Calculated properties

Formula  Space group  Case  Theory  Remark  Result  lab value
Ca3NTe  Pm-3m  -  r2SCAN  -  density 3.83 g/cm³; energy above competing phases 116 meV/atom; cohesive energy 3.87 eV/atom; states at Fermi level 0.31 per eV per atom  -
ReSSe  P3m1  -  r2SCAN+D3(BJ)  -  density 8.566 g/cm³; mean distance to the nearest neighbour 2.440 Å; lattice constant a 3.301 Å; lattice constant c 18.32 Å; mean distance from the Re site to its 6 nearest neighbours 2.451 Å  -
Zr4NiGe  I422  -  r2SCAN  -  density 7.13 g/cm³; energy above competing phases 46 meV/atom; cohesive energy 5.72 eV/atom; states at Fermi level 1.03 per eV per atom  -
PdPbBr6  R-3m, no. 166  -  r2SCAN+rVV10  -  density 5.165 g/cm³; mean distance to the nearest neighbour 2.562 Å; lattice constant a 10.87 Å; lattice constant c 7.474 Å; mean distance from the Br site to its first shell of neighbours 2.489 Å  -
BaSn2Sb2  R-3m  -  r2SCAN+rVV10  -  density 6.05 g/cm³; energy above competing phases 2 meV/atom; cohesive energy 3.49 eV/atom; states at Fermi level 0.01 per eV per atom  -
perovskite LaPdO3  -  -  r2SCAN+rVV10  -  density 7.56 g/cm³; energy above competing phases 33 meV/atom; cohesive energy 5.65 eV/atom; states at Fermi level 0.33 per eV per atom  -
Pb2HgSTe2  P-3m1  -  r2SCAN  -  density 8.365 g/cm³; mean distance to the nearest neighbour 3.040 Å; lattice constant a 4.406 Å; lattice constant c 10.65 Å; mean distance from the Hg site to its 6 nearest neighbours 3.067 Å  -
rock-salt MgS  Fm-3m  -  r2SCAN+rVV10  -  density 2.68 g/cm³; energy above competing phases -846 meV/atom; cohesive energy 4.15 eV/atom  density = 2.68 g/cm³ (cubic, theoretical density), cohesive energy = 739 kJ/mol (heats of formation)
zirconium-aluminum glass (70 at.% Zr and 30 at.% Al)  -  -  r2SCAN  a learned potential made the glass  density 5.646 g/cm³; mean coordination 12.083; mean bond length 3.098 Å; formation energy -0.186 eV/atom  -
ordered Ba0.5Sr0.5O  P-3m1, no. 164  superlattice period 2 + 2  HSE06  -  density 5.731 g/cm³; mean distance to the nearest neighbour 2.642 Å; lattice constant a 3.661 Å; lattice constant c 12.83 Å; mean distance from Ba to its 6 nearest neighbours 2.695 Å; mean distance from Sr to its 6 nearest neighbours 2.612 Å  -
amorphous Te0.42Se0.29Ge0.16Sb0.13  -  -  r2SCAN+rVV10  a learned potential made the glass  density 5.161 g/cm³; Young's modulus 17.747 GPa; mean coordination 2.517; mean bond length 2.627 Å; formation energy -0.054 eV/atom  -
TiTaO4  Pmn21, no. 31  -  r2SCAN  -  density 7.19 g/cm³; energy above competing phases 37 meV/atom; cohesive energy 7.11 eV/atom; states at Fermi level 0.18 per eV per atom  -